Calculations on a configurationally random alloy of Cu2Si0.5Ge0.5Se3 (Cc) with HSE yield a calculated gap bowing of 0.45 eV.